Simulation summary

With r²SCAN + spin-orbit coupling, we obtain for Sr2Pd3O8 (space group C2/m) a valence spin splitting of 0.00 meV, a valence spin splitting coefficient α of 0.00 eV Å, a conduction spin splitting of 0.00 meV and a conduction spin splitting coefficient α of 0.00 eV Å.
With r²SCAN, we obtain for LaPd6Pt6 (space group Immm) a mean Bader charge (La) of 1.79 e, a mean Bader charge (Pd) of 0.00 e and a mean Bader charge (Pt) of -0.30 e.
With r²SCAN, we obtain for ScCrPd6 (space group P4/mmm) a mean Bader basin volume (Sc) of 9.8 Å³, a mean Bader basin volume (Cr) of 10.9 Å³ and a mean Bader basin volume (Pd) of 16.9 Å³.
Calculations on Ba4PoTe3 (space group Pm-3m) (+0.8% biaxial strain parallel to (001)) with PBEsol yield a volume of 43.0 Å³ per atom.
Calculations on ScIrGa2 (space group Cmcm) with r²SCAN yield a unscreened plasma energy of free electrons of 4.85 eV, a least unscreened plasma energy over polarisations of 4.44 eV, a lowest plasmon of 16.29 eV, a plasmonic quality −ε1/ε2 at 633 nm of 0.26, a sunlight absorbed by an opaque piece of 42 % and a daylight through a 10 nm film of 32 %.
Calculations on Sc4HfN4 (space group R-3m) with r²SCAN+rVV10, for its lowest face yield a surface energy of 1.63 J/m² and a work function of 2.47 eV.
Calculations on the Va_V defect in Ag2VO2(AsO4) (space group P-1) with r²SCAN with HSE06 band edges yield a transition level above valence band (-1/-3) of 2.00 eV, a transition level below conduction band (-1/-3) of 0.91 eV, a transition level above valence band (-3/-4) of 2.04 eV and a transition level below conduction band (-3/-4) of 0.87 eV.
With r²SCAN, we obtain for ZrTaIr2 (space group Amm2) a permittivity at 633 nm (ε1) of 9.8 and a permittivity at 633 nm (ε2) of 23.
With r²SCAN, we obtain for BaSrMnS3 (space group Pnma) a mean spins with what they induce (Mn) of 4.9 μB.
With r²SCAN, we obtain for YPt2Zn (space group Pnma) a permittivity at 633 nm (ε1) of 4.2 and a permittivity at 633 nm (ε2) of 21.
With PBEsol, we obtain for ZrAgGa2 (space group P4/mmm) (remark: doubtful) a mean Fermi velocity of 6.311 10⁵ m/s.
With r²SCAN+rVV10, we obtain for RaGdAuSe3 (space group Cmcm) a sizes of spin moments (with spin-orbit coupling, Gd) of 6.95 μB.